r2SCAN meta-GGA run on KVOF4 (space group Pna21) finished: maximum thickness-mode coupling k_t² for longitudinal bulk acoustic waves = 3.6 %, largest e_33 over all crystal orientations = 0.24 C/m², maximum effective transverse piezoelectric coefficient e31,f = 0.19 C/m², highest thin-film figure of merit for energy harvesting (e31,f²/ε) = 0.6 GPa, hydrostatic piezoelectric charge coefficient = 8.7 pC/N